Simulation summary

* orthorhombic Re5Si (space group Cmmm, No. 65): PBEsol volume of the unit cell (Z = 2) 171.3 Å³, volume per atom 14.28 Å³
* monoclinic Zn2MgAsClI2 (space group Pm, No. 6): LDA cell volume V 197.0 Å³, number of formula units Z 1